First-principles data

## monoclinic nickel(II) tungstate, Na substituting for W (NaW), 1-in-4 replacement
r2SCAN+rVV10 results
remark: not the ground state; doubtful: it includes the strain energy of another functional's geometry
substitution energy E_sub: 8.9 eV

## BaIr₂Sn₂ in Cmme, orthorhombic, Ge substituting for Sn (GeSn) (4-fold site), 1-in-12 replacement
HSE06 results
substitution energy E_sub: 0.0 eV